First-principles data

At the r2SCAN+rVV10 with HSE06 band edges level, a Zn(0001) coating on ZrO₂(101) (tetragonal zirconia type) shows a φBn of 1.41 eV.
At the r2SCAN+U level, Rb₂Np₂O₇ in Imma shows an atomic volume of 17.3 Å³/atom.